Simulation summary

r2SCAN meta-GGA run on orthorhombic SrCu4Si (Cmmm, No. 65) finished: E_f = -0.2 eV/atom
DFT (PBEsol) run on orthorhombic ordered AlP0.4As0.2Sb0.4 (Imm2, No. 44) finished: E_f = -0.3 eV/atom